{"formula": "sodium thallium plutonium fluoride (Na₂TlPuF₆)", "sg": "R3, no. 146", "xc": "r²SCAN", "μ_0M_s [T]": 0.35}
{"formula": "lanthanum tin silicide (La₅Sn₂Si₂)", "sg": "Cmce, no. 64", "xc": "r²SCAN", "μ_0M_s [T]": 0.043, "spin polarization at E_F [%]": 10}
{"formula": "CrV(P₂O₇)₂", "sg": "P1, no. 1", "xc": "r2SCAN+U", "μ_0M_s [T]": 0.14}
{"formula": "CoNi₄ intermetallic", "sg": "I4/m, no. 87", "measured": "Ni0.8Co0.2 (alloy, fcc, Fm-3m): saturation magnetisation = 0.91 T", "xc": "r²SCAN", "μ_0M_s [T]": 1.05, "spin polarization at E_F [%]": -77}
{"formula": "tungsten iron silicide (W₂Fe₃Si)", "sg": "P6₃/mmc, no. 194", "xc": "r²SCAN", "μ_0M_s [T]": 1.13, "spin polarization at E_F [%]": 11}
{"formula": "Ti9In3C2", "sg": "P-3m1", "xc": "r²SCAN", "μ_0M_s [T]": 0.33, "spin polarization at E_F [%]": -8}
{"formula": "V₃CoRh₆ intermetallic", "sg": "P2₁/m, no. 11", "xc": "r²SCAN", "μ_0M_s [T]": 0.009, "spin polarization at E_F [%]": 14}
{"formula": "Pu₂O(AsO₄)₂", "sg": "C222₁, no. 20", "xc": "r2SCAN+U", "μ_0M_s [T]": 0.44}